vdW-DF-cx predicts that Ti3GeO8 (Pmmm) has a volume of the unit cell of 123.3 Å³, a number of atoms in the cell of 12 and a volume per atom of 10.27 Å³.
DFT-PBEsol gives HgNa2O4Si (C2221) a cell volume V of 465.3 Å³, a number of atoms in the cell of 32 and a volume per atom of 14.54 Å³.
HISS+SOC predicts that CuHfTi (P4/nmm) has a cell volume (6 atoms) of 102.0 Å³.
DFT-PBE gives FeSb2 (Pnnm) a cell volume V of 124.3 Å³, a number of formula units Z of 2 and a volume per atom of 20.72 Å³.